According to SevenNet-0 (machine-learned potential), Sn₂Pd₂CuAg₃ (space group Amm2) has a unit-cell volume of 279.6 Å³ and a number of atoms in the cell of 16.
According to r²SCAN+rVV10, scandium thiophosphate (ScPS₄) (space group C2/m) has a unit-cell volume of 542.4 Å³ and a number of atoms in the cell of 24.
At the MACE-MPA-0 (machine-learned potential) level, Bi₂LaBa₃ (space group Immm) shows a unit-cell volume (12 atoms) of 509.9 Å³.
At the PBEsol level, HgCd₃Te₄ (space group P4̄3m) shows a unit-cell volume of 272.1 Å³ and a number of formula units Z of 1.
At the PET-OMat-S (machine-learned potential) level, CoNiSi4 (space group R-3m) shows a unit-cell volume (hexagonal axes, 18 atoms) of 233.2 Å³.
According to r²SCAN, NaBa4Pu3O12 (space group C2/m) has a unit-cell volume of 656.8 Å³ and a number of atoms in the cell of 40.
According to PBEsol, HfMo2N3 (space group P-3m1) has a unit-cell volume of 124.3 Å³, a number of formula units Z of 2 and a volume per atom of 10.36 Å³.
At the r²SCAN level, RbKInSb (space group P-6m2) (remark: doubtful) shows a unit-cell volume (8 atoms) of 314.5 Å³.